Crystal, Space group, Functional, Remark, Result
TiTaO4, "I41md, #109", r2SCAN, other calculations of this phase find no net moment, magnetic moment 1.00 μB per formula unit
Sr16LuRh7Ta8O48, "I4/m, #87", r2SCANh, -, magnetic moment per formula unit 0.00 μB